{"formula": "orthorhombic HfZr2Pt2NiAl3", "sg": "#46", "xc": "OFR2", "remark": "doubtful: it includes the strain energy of another functional's geometry", "energy relative to the Amm2 order [meV/atom]": -5.583}